Calculated properties

1. GaInSc2S6 (#146): SevenNet-0 (machine-learned potential) volume of the unit cell (hexagonal axes, 30 atoms) 631.3 Å³
2. Sn2Cu3Sb (#123): LDA volume of the unit cell 105.5 Å³, number of formula units Z 1
3. SnRbTe2 (#140): r²SCAN volume of the unit cell 602.7 Å³, number of formula units Z 4
4. 4H-Au (P63/mmc): PBEsol volume of the unit cell (4 atoms) 69.17 Å³
5. CoCrO5As (#15): r²SCAN volume of the unit cell (Z = 4) 366.7 Å³
6. GaCd8Si (#1): PBEsol volume of the unit cell (Z = 1) 207.5 Å³
7. Al2InSb3 (#9): MACE-MPA-0 (machine-learned potential) volume of the unit cell (Z = 4) 762.0 Å³
8. Pb3IrSr (#107): r²SCAN volume of the unit cell 286.5 Å³, number of atoms in the cell 10
9. Co4MnVGe2 (#141): r²SCAN volume of the unit cell 373.8 Å³, number of atoms in the cell 32, volume per atom 11.68 Å³
10. TlV5 (#65): PET-OMat-S (machine-learned potential) volume of the unit cell (Z = 2) 179.5 Å³, volume per atom 14.96 Å³
11. PtLa (#63): PET-OMATPES (a learned potential that was trained on r²SCAN), at its own relaxed structure and not DFT's volume of the unit cell (Z = 4) 202.3 Å³
12. TaMo3CN3 (P3m1): PBE volume of the unit cell 83.30 Å³, number of atoms in the cell 8
13. Mn7SiO12 (I41/acd): B3LYP volume of the unit cell 1704 Å³, number of formula units Z 8, volume per atom 10.65 Å³
14. antiperovskite Ba3SnO (Pm-3m): MACE-MPA-0 (machine-learned potential) volume of the unit cell (5 atoms) 165.8 Å³
15. SnLi2N2 (#164): MS2 volume of the unit cell (Z = 1) 49.53 Å³, volume per atom 9.906 Å³
16. Zn3Ta (#221): r²SCAN+rVV10 volume of the unit cell 58.16 Å³, number of formula units Z 1
17. Al2Ga2InYN6 (#1): rev-vdW-DF2 volume of the unit cell (12 atoms) 154.1 Å³
18. Au5CuSn6 (R-3): PET-OMAD-S (machine-learned potential) volume of the unit cell (hexagonal axes, 36 atoms) 785.8 Å³
19. Ni5Co2 (#15): r²SCAN volume of the unit cell 296.0 Å³, number of formula units Z 4
20. Ga2B (P2/m): r²SCAN volume of the unit cell (36 atoms) 566.6 Å³, volume per atom 15.74 Å³
21. SrPb4Se4S (Immm): r²SCAN volume of the unit cell (20 atoms) 584.2 Å³
22. SnCu (#11): SevenNet-l3i5 (machine-learned potential) volume of the unit cell (4 atoms) 75.81 Å³
23. AuMn2 (#139): r²SCAN volume of the unit cell 93.66 Å³, number of atoms in the cell 6, volume per atom 15.61 Å³
24. BaZnO2 (barium zincate) (#152): PBEsol volume of the unit cell (12 atoms) 197.4 Å³
25. Nd2CN2S2 (#12): r²SCAN volume of the unit cell (Z = 2) 268.7 Å³
26. AlGa2ScN4 (#6): PBEsol volume of the unit cell 94.58 Å³, number of formula units Z 1
27. Si2CN4 (#41): GFN1-xTB (tight binding) volume of the unit cell (28 atoms) 400.9 Å³
28. hexagonal lanthanum oxysulfide: r²SCAN+rVV10 volume of the unit cell (Z = 1) 98.30 Å³
29. InBP2 (#187): LDA volume of the unit cell (Z = 1) 87.22 Å³
30. RbTiO(OH)3 (R-3): HSE06 volume of the unit cell (hexagonal axes) 791.6 Å³, number of atoms in the cell 54
31. Nb2TaSrO6 (#38): r²SCAN volume of the unit cell 254.8 Å³, number of formula units Z 2
32. NbGe2 (I4/mmm): PET-OMAD-S (machine-learned potential) volume of the unit cell 95.79 Å³, number of formula units Z 2, volume per atom 15.96 Å³